Calculated properties

## NSe2 (space group P1)
r2SCAN+rVV10 and r2SCAN results
remark: signs depend on the cell's orientation
e11 coefficient: -0.01 C m⁻²
e12 coefficient: 0.00 C m⁻²
e13 coefficient: 0.00 C m⁻²
e14 coefficient: -0.01 C m⁻²
e15 coefficient: 0.00 C m⁻²
e16 coefficient: 0.06 C m⁻²

## Ag2BeGeO4 (space group No. 82)
DFT (r2SCAN) results
remark: signs depend on the cell's orientation
e14 coefficient: 0.28 C m⁻²
e15 coefficient: 0.10 C m⁻²
e31 coefficient: 0.31 C m⁻²
e36 coefficient: 0.08 C m⁻²